Computed values

Compound, Space group, System, Theory, Median free path (heat carriers) [nm], Median speed (heat carriers) [km/s], Median lifetime (heat carriers) [ps]
niobium oxytribromide (NbOBr3), #113, at 300 kelvin, r2SCAN+rVV10, 9.0, 3.8, 1.7
beta-CdP2, P43212, at 300 K, r2SCAN, 320, 2.3, 100
4H-germanium, -, at 600 kelvin, r2SCAN, 98, 2.8, 38
RbBS3, #14, at 600 kelvin, r2SCAN, 2.1, 1.9, 1.1
ScSnNbO6, #102, at 600 kelvin, r2SCAN, 16, 3.9, 3.9
vanadium tetrafluoride (VF4), #14, at 300 kelvin, r2SCAN+U+rVV10, 3.1, 2.5, 1.3
wurtzite indium antimonide, -, at 600 kelvin, r2SCAN+rVV10, 62, 1.8, 25
Ba4PdO6, #167, at 300 kelvin, r2SCAN, 21, 2.2, 9.6
Li4Al3Ge3O12Cl, P-43n, at 600 K, r2SCAN, 33, 2.9, 11
zinc-blende CdSe, F-43m, at 300 K, r2SCAN+rVV10, 150, 1.8, 78
Ca3Cr2Ti3O12, #230, at 600 kelvin, r2SCAN+U, 21, 3.9, 4.4
Ga3PSe3, Pmn21, at 300 K, r2SCAN, 65, 1.9, 33
Zr3O3N2, #8, at 300 kelvin, r2SCAN, 93, 3.7, 21
half-Heusler ZrPdPb, -, at 300 kelvin, r2SCAN, 100, 2.1, 34
BaMgTe2O7, #40, at 300 kelvin, r2SCAN, 28, 2.6, 9.9
α-strontium germanate, -, at 300 kelvin, r2SCAN, 27, 2.8, 7.6
ZrP2Se6, #146, at 300 kelvin, r2SCAN+rVV10, 37, 1.7, 20
CaNi(CO3)2, #148, at 600 kelvin, r2SCAN+U, 11, 3.6, 2.3